DFT results

When Hf2PbN [P6_3/mmc] is calculated with hybrid DFT (HSE06), the volume of the conventional unit cell (8 atoms) is 137.8 Å³. When cotunnite-type SrH2 [Pnma] is calculated with r²SCAN+rVV10, the volume of the conventional unit cell is 175.7 Å³ and the number of atoms in the cell is 12. When ReAlSi [Imm2] is calculated with DFT (r2SCAN), the unit-cell volume (Z = 6) is 241.7 Å³. When Ni4SiGeO8 [F-43m] is calculated with rigid-ion Morse (force field), the cell volume (56 atoms) is 549.7 Å³. We ran DFT (PBEsol) on Hf2Ti3Ge4 [P21/c] and found that its unit cell volume (18 atoms) is 295.6 Å³. We ran DFT (r2SCAN) on SrCa2BiN [P4/mmm] and found that its volume of the unit cell is 125.6 Å³, its number of atoms in the cell is 5 and its volume per atom is 25.12 Å³. We ran rVV10 on USi3 [Pm-3m] and found that its unit cell volume (4 atoms) is 66.88 Å³ and its volume per atom is 16.72 Å³. When Rb3NaPd2As2 [Pm] is calculated with r²SCAN+rVV10, the unit-cell volume is 231.1 Å³ and the number of formula units Z is 1. When RuMo3C2N2 [P-3m1] is calculated with DFT (r2SCAN), the conventional cell volume (8 atoms) is 80.15 Å³. When CsZr3F13 [P63mc] is calculated with DFT (r2SCAN), the volume of the unit cell (Z = 4) is 1045 Å³. We ran WC on Y3Cu2Ag [P4/mmm] and found that its conventional cell volume (Z = 1) is 125.0 Å³ and its volume per atom is 20.83 Å³. When BaRuO3 [Cmcm] is calculated with DFT (r2SCAN), the cell volume (Z = 4) is 367.0 Å³.